Simulation summary

La<sub>3</sub>Ni<sub>2</sub>Zn in No. 14, interstitial hydrogen by r2SCAN meta-GGA (remark: in a cell of 24 atoms) -> binding energy E<sub>b</sub> of one inserted H atom 0.78 eV, ΔV<sub>rel</sub>(H_i) 5.0 Å³
Ni4In2N in I41/amd, interstitial H by r2SCAN meta-GGA -> binding energy E<sub>b</sub> of one inserted H atom -0.35 eV, ΔV<sub>rel</sub>(H_i) 21.3 Å³, ΔM<sub>tot</sub> of the cell on adding one H atom 0.00 μ_B
Ru<sub>2</sub>Ir<sub>3</sub>ZnAlSi<sub>3</sub> in No. 12, interstitial hydrogen by r2SCAN meta-GGA (remark: in a cell of 20 atoms) -> binding energy E<sub>b</sub> of one inserted H atom -1.11 eV, ΔV<sub>rel</sub>(H_i) 6.8 Å³
AuGaAl in F-43m, interstitial H by r2SCAN meta-GGA -> binding energy E<sub>b</sub> of one inserted H atom -1.02 eV, ΔV<sub>rel</sub>(H_i) 6.1 Å³, ΔM<sub>tot</sub> of the cell on adding one H atom 0.00 μ_B